Simulation summary

## Sr3Ti2GeO9 in P-3m1
PBEsol results
conventional cell volume (Z = 1): 172.5 Å³
volume per atom: 11.50 Å³